Simulation summary

Formula; Symmetry; Theory; Result
Pb2Cu2Ce; I4/mmm; MS1; volume of the unit cell (Z = 2) 226.5 Å³
Li3N-type Na3N; -; AM05; unit-cell volume (4 atoms) 82.20 Å³
jamesonite (FePb4Sb6S14); -; HSE; cell volume (50 atoms) 1256 Å³
Pb8Sb4OH2; I4/mmm; vdW-DF; unit-cell volume (30 atoms) 889.1 Å³